When orthorhombic VSe (space group Cmcm) is calculated with optB86b-vdW+U, the net magnetic moment per f.u. is 0.00 μB.
When monoclinic RbBiW$_2$O$_8$ (space group C2/c) is calculated with r2SCANh, the net magnetic moment per f.u. is 0.00 μB.
We ran r2SCAN meta-GGA on hexagonal La$_2$Co$_2$Cl (space group P$\bar{6}$m2) and found that its net magnetic moment per f.u. is 2.57 μB.
When cubic Cd$_2$GeS$_4$ (space group Fd$\bar{3}$m) is calculated with r2SCAN meta-GGA, the net magnetic moment per f.u. is 0.00 μB.
We ran WC on Mn2FePd9 (space group P4/mmm) (remark: another spin order may be lower) and found that its net magnetic moment per f.u. is 13.40 μB.
When MgFeF6 (space group R-3) is calculated with SOGGA11 (remark: another spin order may be lower), the net magnetic moment per f.u. is 2.0 μB.
When FeOF (space group P21) is calculated with r2SCAN+U, the net magnetic moment per f.u. is 0.00 μB.
When PtVO4 (space group Cmmm) is calculated with r2SCAN+U, the net magnetic moment per f.u. is 0.00 μB.
When tetragonal MgFeRh (space group P4/nmm) is calculated with r2SCAN meta-GGA, the net magnetic moment per f.u. is 3.52 μB.
When triclinic ClF$_2$ (space group P$\bar{1}$) is calculated with r2SCAN+rVV10, the net magnetic moment per f.u. is 0.00 μB.
We ran r2SCAN meta-GGA on U3Bi2N2 (space group I4/mmm) and found that its net magnetic moment per f.u. is 6.18 μB.
When monoclinic Cu$_{21}$W$_{11}$Se$_4$S$_{40}$ (space group C2) is calculated with r2SCAN meta-GGA (remark: the magnetic order is undecided), the net magnetic moment per f.u. is 0.79 μB.
We ran r2SCAN meta-GGA on Ag2FeF5 (space group I41/amd) (remark: another spin order may be lower) and found that its net magnetic moment per f.u. is 5.00 μB.
We ran r2SCAN meta-GGA on orthorhombic ZrTi$_5$Fe$_6$ (space group Cmmm) and found that its net magnetic moment per f.u. is 0.00 μB.
We ran r2SCAN meta-GGA on Mn2Ir4HgGe (space group R-3m) (remark: another spin order may be lower) and found that its net magnetic moment per f.u. is 8.39 μB.
When FePt6Zn (space group P4/mmm) is calculated with r2SCAN meta-GGA, the net magnetic moment per f.u. is 4.78 μB.
When BaGd2Sc2O7 (space group P42/mnm) is calculated with r2SCAN meta-GGA, the net magnetic moment per f.u. is 0.00 μB.
We ran DFT (PBEsol) on monoclinic HfTiV$_2$O$_8$ (space group Pm) (remark: another spin order may be lower) and found that its net magnetic moment per f.u. is 1.99 μB.
When cubic Mn$_4$Co$_8$ZnIn$_3$ (space group Pm$\bar{3}$m) is calculated with r2SCAN meta-GGA (remark: another spin order may be lower), the net magnetic moment per f.u. is 23.14 μB.
When rhombohedral NbV$_2$MoO$_6$ (space group R3) is calculated with PBE+D2 (remark: doubtful; another spin order may be lower), the net magnetic moment per f.u. is 2.84 μB.
When orthorhombic GaAsH$_2$Cl$_2$ (space group Pmmn) is calculated with r2SCAN+D4, the net magnetic moment per f.u. is 0.00 μB.
We ran r2SCAN+rVV10 on hexagonal LuPtSn (space group P$\bar{6}$2m) and found that its net magnetic moment per f.u. is 0.00 μB.
We ran OFR2 on UFeS3 (space group Cmcm) (remark: another spin order may be lower) and found that its net magnetic moment per f.u. is 2.0 μB.
When orthorhombic Li$_3$CdZn$_2$Sb$_3$ (space group Imm2) is calculated with r2SCAN+rVV10, the net magnetic moment per f.u. is 0.00 μB.
We ran r2SCAN+rVV10 on antiperovskite La$_3$SnN and found that its net magnetic moment per f.u. is 0.00 μB.
We ran r2SCAN meta-GGA on monoclinic Hf$_2$S$_3$ (space group C2/m) and found that its net magnetic moment per f.u. is 0.00 μB.
We ran r2SCAN+rVV10 on hexagonal Zn$_2$S$_3$ (space group P$\bar{6}$m2) and found that its net magnetic moment per f.u. is 0.00 μB.
When trigonal TiFeS$_2$ (space group P$\bar{3}$m1) is calculated with LAK (remark: doubtful), the net magnetic moment per f.u. is 2.29 μB.
We ran r2SCAN meta-GGA on wurtzite MgSe and found that its net magnetic moment per f.u. is 0.00 μB.
We ran r2SCAN meta-GGA on Lu2MnSn2 (space group P4/mbm) and found that its net magnetic moment per f.u. is 0.00 μB.
We ran r2SCAN meta-GGA on orthorhombic La$_4$Co$_3$O$_9$ (space group Pnma) and found that its net magnetic moment per f.u. is 0.00 μB.
We ran DFT (PBEsol) on tetragonal Co$_2$Al$_3$ (space group I4/mmm) (remark: other calculations of this phase find no net moment) and found that its net magnetic moment per f.u. is 1.02 μB.